DFT-PBE predicts that In1 N2 Y1 in I4₁/amd has a cell volume of 223.6 Å³ and a number of formula units Z of 4. DFT (r2SCAN) predicts that Al1 Fe4 Li1 O8 in R3m has a unit cell volume (hexagonal axes) of 425.9 Å³ and a number of formula units Z of 3. DFT (r2SCAN) predicts that antifluorite diiridium phosphide has a unit-cell volume of 171.6 Å³ and a number of atoms in the cell of 12. DFT-PBEsol predicts that SrPbNb2O6 in P4/mmm has a unit cell volume (10 atoms) of 130.7 Å³.